{"compound": "RuSbO4", "space_group": "I41md", "method": "r2SCAN", "total magnetic moment per formula unit [μB]": 0.00}
{"compound": "Cu2TiSe3", "space_group": "C222", "method": "r2SCAN+rVV10", "total magnetic moment per formula unit [μB]": 0.00}
{"compound": "ScNiGa5", "space_group": "P4/mmm", "method": "r2SCAN+rVV10", "total magnetic moment per formula unit [μB]": 0.00}
{"compound": "vanadium(III) fluoride", "space_group": "Pm3̄m", "method": "r2SCAN", "total magnetic moment per formula unit [μB]": 2.0}
{"compound": "Ni2Bi", "space_group": "Fd-3m", "method": "PBEsol", "remark": "another spin order may be lower", "total magnetic moment per formula unit [μB]": 0.68}
{"compound": "Mn₃SeO₈", "space_group": "P2", "method": "r2SCAN", "remark": "not the ground state", "total magnetic moment per formula unit [μB]": 9.0}
{"compound": "tetragonal trisodium phosphate", "method": "r2SCAN", "total magnetic moment per formula unit [μB]": 0.00}
{"compound": "La₂CoP", "space_group": "Amm2", "method": "r2SCAN", "total magnetic moment per formula unit [μB]": 0.2}
{"compound": "Np2PuScP4", "space_group": "P2/m", "method": "r2SCAN", "total magnetic moment per formula unit [μB]": 4.92}
{"compound": "BiMnFeAmO₆", "space_group": "P2₁", "method": "r2SCAN+U", "total magnetic moment per formula unit [μB]": 1.0}
{"compound": "Bi₄O₅S", "space_group": "Ccc2", "method": "r2SCAN+rVV10", "total magnetic moment per formula unit [μB]": 0.00}
{"compound": "Mg₂Mn₃AlSe₈", "space_group": "R3̄m", "method": "vdW-DF-cx", "remark": "another spin order may be lower", "total magnetic moment per formula unit [μB]": 11.96}
{"compound": "GdZnIn", "space_group": "P6₃mc", "method": "r2SCAN", "total magnetic moment per formula unit [μB]": 0.00}
{"compound": "Cs₂InGaH₄", "space_group": "P2₁/m", "method": "r2SCAN", "total magnetic moment per formula unit [μB]": 0.00}
{"compound": "RuSb₂Te", "space_group": "Immm", "method": "r2SCAN", "total magnetic moment per formula unit [μB]": 0.00}
{"compound": "FeNi₂O₄", "space_group": "Fd3̄m", "method": "r2SCAN", "total magnetic moment per formula unit [μB]": 2.00}
{"compound": "rock-salt strontium oxide", "space_group": "Fm3̄m", "method": "r2SCAN0", "total magnetic moment per formula unit [μB]": 0.00}
{"compound": "CdZn2Be2Te5", "space_group": "C2", "method": "r2SCAN+rVV10", "total magnetic moment per formula unit [μB]": 0.00}
{"compound": "Nd₃NS₃", "space_group": "Pnma", "method": "r2SCAN+rVV10", "remark": "4f moments left out", "total magnetic moment per formula unit [μB]": 0.00}
{"compound": "Zr(CN₂)₂", "space_group": "C2/m", "method": "r2SCAN+rVV10", "total magnetic moment per formula unit [μB]": 0.00}
{"compound": "TiCoZnSb₂", "space_group": "I4/mmm", "method": "r2SCAN+rVV10", "total magnetic moment per formula unit [μB]": 0.00}
{"compound": "ThHO", "space_group": "F4̄3m", "method": "r2SCAN", "remark": "the magnetic order is undecided", "total magnetic moment per formula unit [μB]": 0.50}
{"compound": "Mn3Co4Ga", "space_group": "P4/mmm", "method": "r2SCAN", "total magnetic moment per formula unit [μB]": 12.86}
{"compound": "CsRa2SbBr2", "space_group": "P-3m1", "method": "r2SCAN+rVV10", "total magnetic moment per formula unit [μB]": 0.00}
{"compound": "FeW₃", "space_group": "Fm3̄m", "method": "rVV10", "remark": "another spin order may be lower", "total magnetic moment per formula unit [μB]": 1.75}
{"compound": "MgMn₃Pd₆", "space_group": "P1̄", "method": "r2SCAN", "total magnetic moment per formula unit [μB]": 0.00}
{"compound": "LiMgBeAl₂PTe₄", "space_group": "P2₁", "method": "r2SCAN", "total magnetic moment per formula unit [μB]": 0.00}
{"compound": "Zn₁₆Si₁₆As₁₆P₁₅N", "space_group": "C2", "method": "r2SCANh", "total magnetic moment per formula unit [μB]": 0.00}
{"compound": "Sr₃AlSb₃", "space_group": "Cmce", "method": "r2SCAN+rVV10", "total magnetic moment per formula unit [μB]": 0.00}
{"compound": "Cu₂CdSiS₄", "space_group": "Pmn2₁", "method": "r2SCAN", "total magnetic moment per formula unit [μB]": 0.00}
{"compound": "Sc₂CrN₃", "space_group": "C2/m", "method": "HSE06", "remark": "doubtful: the cell isn't fully relaxed", "total magnetic moment per formula unit [μB]": 0.00}
{"compound": "BaUAu₄", "space_group": "P6/mmm", "method": "PBE", "total magnetic moment per formula unit [μB]": 0.00}